Computed values

Compound; Symmetry; Method; Volume of the unit cell (10 atoms) [Å³]
YCu2Ga2; I4/mmm; r2SCAN meta-GGA; 168.9